ZrNbCr [Imma] by r²SCAN => field gradient Vzz (Zr) -1.63 ×10²¹ V/m², field gradient's asymmetry (Zr) 0.41, quadrupole coupling size (Zr) 6.95 MHz, highest NQR line (Zr) 2.02 MHz, field gradient Vzz (Nb) -4.03 ×10²¹ V/m², field gradient's asymmetry (Nb) 0.98
BiPd6Sb2 [P-62m] by r²SCAN => field gradient Vzz (Bi) 28.9 ×10²¹ V/m², field gradient's asymmetry (Bi) 0.00, quadrupole coupling size (Bi) 295 MHz, highest NQR line (Bi) 49.2 MHz, field gradient Vzz (Sb) 20.5 ×10²¹ V/m², field gradient's asymmetry (Sb) 0.00
V2TiO7 [Pa-3] by r²SCAN => highest mode slope 8.5 cm-1/GPa, highest mode Gruneisen parameter 0.55, bulk modulus 68 GPa
Ta3ZrMg5 [Imm2] by AM05 (remark: doubtful: it includes the strain energy of another functional's geometry) => energy of mixing from Mg5Zr4 and Mg5Ta4 in the I4/mmm structure 5.172 meV/atom
HfTeF2 [Pmmn] by r²SCAN => onset of strong absorption (10 per μm) 2.303 eV, reflectance at 589 nm 33.22 %, refractive index at 589 nm 3.708, extinction coefficient at 589 nm 0.215, refractive index at 193 nm 1.558, extinction coefficient at 193 nm 1.409
RhCa8(111) [Fm-3m], 6.4-Å-thick slab by HSE06 (remark: doubtful) => work function 2.7 eV
Al7GaSb8 [P3m1] by HSE06 => theoretical band gap 1.2 eV
Al5O3N3 [Pmm2], electrons by HSE06 + spin-orbit coupling => Seebeck coefficient at 600 K (doping 1e+18 per cm³) -528 μV/K, Seebeck coefficient at 600 K (doping 1e+19 per cm³) -333 μV/K, Seebeck coefficient at 600 K (doping 1e+20 per cm³) -163 μV/K, Seebeck coefficient at 600 K (doping 1e+21 per cm³) -66 μV/K
PdBiSb [P4/nmm] by r2SCAN+rVV10 => resistivity times mean free path along worst axis 23.9 ×10⁻¹⁶ Ω m²
wurtzite GaP, manganese-for-gallium substitution (Mn_Ga) by r2SCAN with HSE06 band edges => unpaired electrons (charge 0) 4, unpaired electrons (charge -1) 5
DyH6P3O6 [C2/m], missing hydrogen atom (v_H), 8j site at (0.24, 0.19, 0.87) by r2SCAN+rVV10 with HSE06 band edges (remark: By its imaginary polar vibration the perfect crystal would distort at 0 K, and these numbers are for the undistorted form) => zero phonon line (hole capture at charge -1) 3.89 eV, relaxation energy (hole capture at charge -1) 1.41 eV, mean phonon energy (hole capture at charge -1) 84 meV, classical barrier to nonradiative capture (hole capture at charge -1) 1.09 eV, emission peak if radiative (hole capture at charge -1) 2.48 eV, emission width at 300 K (hole capture at charge -1) 0.84 eV
SrSeF6 [C2/m] by PET-MAD-S 1.6 (machine-learned potential) (remark: doubtful: it relaxed to a cell whose proportions differ from the given one's by over 8%; without LO-TO splitting) => top optical phonon 522 cm-1
AgNa2P4O12 [C2/c] by r²SCAN => energy of formation -2.1 eV/atom
Cd2CaSrO4 [Cmmm] by r²SCAN => electrons per atom (filled shells, Cd 4d) 10, band centre from the valence band top (filled shells, Cd 4d) -7.04 eV, electrons per atom (filled shells, O 2p) 5.3, band centre from the valence band top (filled shells, O 2p) -1.62 eV
SnZnTl2Se4 [I-42m] by GGA-PBEsol => energy of formation -0.4 eV/atom
V2HfBaO8 [P-3m1] by GGA-PBEsol => lowest optical phonon at the zone centre (negative if imaginary) -25.60 cm⁻¹